At the PET-MAD-S 1.6 (machine-learned potential) level, As1 Nb8 P7 in C2 shows a volume of the unit cell of 518.0 Å³ and a number of atoms in the cell of 32. At the HSE06 hybrid DFT level, LiSrZnF6 in P312 shows a volume of the unit cell (Z = 1) of 122.1 Å³. At the HSEsol level, palladium silicide (Pd2Si) in P-62m shows a volume of the unit cell of 122.9 Å³ and a number of atoms in the cell of 9. At the DFT (PBE) level, Co1 Fe1 Pt2 in P4/mmm shows a volume of the unit cell (4 atoms) of 55.12 Å³. At the r2SCAN meta-GGA level, Sr2HfO4 in Pbca shows a volume of the unit cell of 425.9 Å³ and a number of formula units Z of 4. According to r2SCAN meta-GGA, In1 N3 Sc2 in Immm has a volume of the unit cell of 142.6 Å³ and a number of formula units Z of 2. According to r2SCAN+U+rVV10, Br2 Cl2 Na2 V1 in Cmmm has a volume of the unit cell of 344.8 Å³ and a number of formula units Z of 2. According to r2SCAN meta-GGA, AgCuCdSnSe4 in I-4 has a volume of the unit cell of 419.2 Å³ and a number of formula units Z of 2. At the r2SCAN meta-GGA level, Au1 F6 Na1 in R-3 shows a volume of the unit cell (hexagonal axes) of 342.2 Å³ and a number of formula units Z of 3. According to PET-MAD-S 1.6 (machine-learned potential), Al1 Ga5 In2 N8 in P3m1 has a volume of the unit cell of 196.2 Å³ and a number of formula units Z of 1. At the DFT (PBEsol) level, As1 Sc1 Se3 in P21/m shows a volume of the unit cell (Z = 2) of 237.8 Å³ and a volume per atom of 23.78 Å³. According to PET-OMat-S (machine-learned potential), As1 Ga2 In2 P3 in Pm has a volume of the unit cell of 194.3 Å³ and a number of formula units Z of 1. At the DFT (PBEsol) level, HgPbO3 in R-3c shows a volume of the unit cell (hexagonal axes) of 423.6 Å³ and a number of atoms in the cell of 30. At the PBE+U level, EuZnSe2 in Pnma shows a volume of the unit cell (16 atoms) of 421.4 Å³. According to r2SCAN meta-GGA, Ag1 Cd3 Cu2 Mg2 in C222 has a volume of the unit cell (16 atoms) of 277.4 Å³. According to r2SCAN meta-GGA, Li1 Se2 Ta1 in P-6m2 has a volume of the unit cell (Z = 1) of 74.49 Å³. At the DFT-LDA level, S1 Te2 Zr3 in R32 shows a volume of the unit cell (hexagonal axes) of 381.2 Å³ and a number of formula units Z of 3. At the OFR2 level, D022 niobium trialuminide shows a volume of the unit cell (Z = 2) of 124.7 Å³. At the AM05 level, In3 O7 P1 in R3m shows a volume of the unit cell (hexagonal axes, 33 atoms) of 463.3 Å³ and a volume per atom of 14.04 Å³. According to r2SCAN meta-GGA, Ba2 Cd1 Nb1 O6 in I4/m has a volume of the unit cell (20 atoms) of 294.6 Å³ and a volume per atom of 14.73 Å³. At the AM05 level, Ga1 In2 P1 Sb2 in P-4m2 shows a volume of the unit cell of 355.0 Å³ and a number of formula units Z of 2. According to r2SCAN meta-GGA, Bi2 Hf5 In2 Zr3 in Imm2 has a volume of the unit cell (24 atoms) of 539.9 Å³ and a volume per atom of 22.50 Å³. According to r2SCAN+rVV10, Bi2 O5 Sn2 in R-3m has a volume of the unit cell (hexagonal axes) of 456.0 Å³ and a number of formula units Z of 3. At the DFT-LDA level, Be1 Se2 Zn1 in R3m shows a volume of the unit cell (hexagonal axes) of 227.5 Å³, a number of formula units Z of 3 and a volume per atom of 18.96 Å³. According to r2SCAN+rVV10, Ag2 Br4 Rb1 in P42/mmc has a volume of the unit cell (14 atoms) of 493.9 Å³ and a volume per atom of 35.28 Å³. At the r2SCAN meta-GGA level, Mg3PdAu4 in P4/mmm shows a volume of the unit cell (Z = 1) of 135.8 Å³ and a volume per atom of 16.97 Å³. At the DFT (PBEsol) level, Ag1 C2 K1 in P4/mmm shows a volume of the unit cell (Z = 1) of 93.92 Å³. At the WC level, Cd2 S1 Te1 in P-4m2 shows a volume of the unit cell of 117.5 Å³ and a number of atoms in the cell of 4. At the r2SCAN+rVV10 level, Cu1 La1 Sb2 in P4/nmm shows a volume of the unit cell of 197.9 Å³ and a number of atoms in the cell of 8. According to HSEsol+SOC, Au1 Ba1 Si1 Zn2 in I4mm has a volume of the unit cell (10 atoms) of 208.7 Å³ and a volume per atom of 20.87 Å³. At the PET-MAD-S 1.6 (machine-learned potential) level, zinc-blende mercury selenide in F-43m shows a volume of the unit cell (8 atoms) of 238.5 Å³ and a volume per atom of 29.81 Å³. According to MACE-MPA-0 (machine-learned potential), In1 N3 Y2 in Pmmm has a volume of the unit cell (Z = 2) of 171.5 Å³ and a volume per atom of 14.29 Å³.